## rock salt tantalum nitride
rev-vdW-DF2 results
volume of the unit cell: 85.24 Å³
number of atoms in the cell: 8